Within DFT (r2SCAN), Ba3LaRhO6 (R-3c) is found to have a net moment per formula unit of 0.00 μB.
VRh₂Sn (I4/mmm) was studied in DFT (r2SCAN) (remark: other calculations of this phase find no net moment), where its magnetic moment equals 1.89 μB/formula unit.
Within r2SCAN+rVV10, BaCa₄Sb₄ (Cmce) is found to have a total magnetic moment per formula unit of 0.00 μB.
Within DFT (r2SCAN), Ba₃B₂Mn₃O₁₂ (P6̄2m) (remark: another spin order may be lower) is found to have a net magnetic moment of 9.0 μB/formula unit.
Within DFT (r2SCAN), Pt2CuZn (P4/mmm) is found to have a total magnetic moment of 0.00 μB/formula unit.
Within DFT (r2SCAN), bromine pentafluoride (Pnma) is found to have a total spin moment of 0.00 μB per formula unit.
Within r2SCAN+rVV10, NaMgSb (Pnma) is found to have a net magnetic moment per formula unit of 0.00 μB.
Li₂MgF₄ (C2/m) was studied in r2SCAN+U, where its total spin moment equals 0.00 μB per formula unit.